r2SCAN meta-GGA run on GdPdPt3 (C2) finished: crystal density = 15.70 g cm⁻³, E_coh = 5.85 eV per atom, D(EF) = 0.71 per eV per atom
r²SCAN+rVV10 run on Tl18VO4(PO4)5 (P3) finished: crystal density = 7.88 g cm⁻³, formation energy ΔEcp relative to the most competing phases = 1 meV/atom, E_coh = 4.47 eV per atom
r2SCAN meta-GGA run on ReIrB2 (P-6m2) finished: crystal density = 15.74 g cm⁻³, E_coh = 7.02 eV per atom, D(EF) = 0.37 per eV per atom
r²SCAN+rVV10 run on Zr2PTe2 (R-3m) finished: crystal density = 6.19 g cm⁻³, formation energy ΔEcp relative to the most competing phases = -24 meV/atom, E_coh = 5.39 eV per atom, D(EF) = 0.34 per eV per atom